Q: What does r2SCAN+U+rVV10 give for FePdBr4 (iron palladium bromide) in I-4?
A: The magnetic moment is 0.00 μB per formula unit.

Q: What does r²SCAN give for the Dy-Ir-Ag compound Dy2IrAg in Fm-3m (remark: 4f moments left out)?
A: The total spin moment is 0.00 μB per formula unit.